r2SCAN+rVV10 predicts that Cl6GdLiRb2 (space group Fm-3m) has a highest NQR line (Cl) of 3.03 MHz.

r2SCAN meta-GGA predicts that B2CaCo2N (space group I4/mmm) has a highest NQR line (N) of 0.320 MHz.

r2SCAN meta-GGA gives Sr2IrPtZn6 (space group Fm-3m) a highest NQR line (Zn) of 13.1 MHz.

r2SCAN+rVV10 gives Cl6CsLiOs (space group P312) a highest NQR line (Li) of 0.009 MHz, a field gradient Vzz (Cl) of 17.6 ×10²¹ V/m², a field gradient's asymmetry (Cl) of 0.21, a quadrupole coupling size (Cl) of 34.7 MHz and a highest NQR line (Cl) of 17.5 MHz.